With r²SCAN, we obtain for Ti5CuSb2 [I4/mcm] a specific heat (300 K) of 0.357 J/g·K and an electronic contribution to the heat capacity of 4.8 J/(mol K).